Task: estimate the r2SCAN result for Al₂CrS₄ (Imma, orthorhombic).
Answer: closest Al–S contact distance 2.28 Å and closest Cr–S contact distance 2.42 Å

Q: What does r2SCAN give for Ag₅BiSe₄ (C2/m, monoclinic)?
A: The closest Ag–Se contact distance is 2.56 Å and the closest Bi–Se contact distance is 2.94 Å.

Task: estimate the r2SCAN+U+rVV10 result for (NH₄)₂FeF₅·H₂O (Pbcn, orthorhombic).
Answer: closest H–O contact distance 0.99 Å, closest N–H contact distance 1.03 Å, closest H–F contact distance 1.53 Å and closest Fe–F contact distance 1.92 Å

Q: What does r2SCAN give for La₂Pt₄In₃Sn (P4̄m2, tetragonal)?
A: The closest Pt–In contact distance is 2.60 Å, the closest Pt–Sn contact distance is 2.69 Å and the closest La–Pt contact distance is 3.41 Å.

Task: estimate the r2SCAN+rVV10 result for Tl2Np2HfS6 (C2/m).
Answer: closest Hf–S contact distance 2.57 Å, closest Np–S contact distance 2.79 Å and closest Tl–S contact distance 3.15 Å

Q: What does r2SCAN+rVV10 give for C4H12I4PtS2 (P21/c)?
A: The closest C–H contact distance is 1.09 Å, the closest C–S contact distance is 1.80 Å, the closest Pt–S contact distance is 2.38 Å and the closest Pt–I contact distance is 2.69 Å.

Q: What does r2SCAN give for Tl₂OsF₆ (P3̄m1, trigonal)?
A: The closest Os–F contact distance is 1.95 Å and the closest Tl–F contact distance is 2.93 Å.

Task: estimate the r2SCAN+rVV10 result for Cu₂GaAlTe₄ (I4̄2m, tetragonal).
Answer: closest Cu–Te contact distance 2.55 Å, closest Al–Te contact distance 2.64 Å and closest Ga–Te contact distance 2.65 Å

Q: What does r2SCAN+rVV10 give for C₁₅H₁₀AgN₅O₄ (P2₁, monoclinic)?
A: The closest N–H contact distance is 1.02 Å, the closest C–H contact distance is 1.08 Å, the closest C–N contact distance is 1.16 Å, the closest C–O contact distance is 1.23 Å, the closest O–N contact distance is 1.24 Å and the nearest-neighbour C–C distance is 1.38 Å.

Task: estimate the r2SCAN result for YCoC₂ (Cc, monoclinic).
Answer: nearest-neighbour C–C distance 1.38 Å, closest Co–C contact distance 1.90 Å and closest Y–C contact distance 2.61 Å

Task: estimate the r2SCAN+rVV10 result for tin(II) tetrafluoroborate (Sn(BF₄)₂) (C2/m, monoclinic).
Answer: closest B–F contact distance 1.40 Å and closest Sn–F contact distance 2.50 Å

Task: estimate the r2SCAN+U result for Tl2HgNpI6 (R3).
Answer: closest Np–I contact distance 3.00 Å, closest Tl–I contact distance 3.50 Å and closest Tl–Hg contact distance 3.63 Å

Q: What does r2SCAN+U give for LaMo₃(BO₃)₄ (R32, rhombohedral)?
A: The closest B–O contact distance is 1.37 Å, the closest Mo–O contact distance is 2.10 Å and the closest La–O contact distance is 2.47 Å.

Q: What does r2SCAN give for CaAc₂B₁₀O₁₉ (C2, monoclinic)?
A: The closest B–O contact distance is 1.33 Å, the closest Ac–O contact distance is 2.36 Å and the closest Ca–O contact distance is 2.38 Å.

Task: estimate the r2SCAN result for In₈Sn₃ (C2/m, monoclinic).
Answer: nearest-neighbour In–In distance 3.14 Å and closest In–Sn contact distance 3.16 Å

Task: estimate the r2SCAN result for Y₄MnS₇ (Cm, monoclinic).
Answer: closest Mn–S contact distance 2.52 Å and closest Y–S contact distance 2.66 Å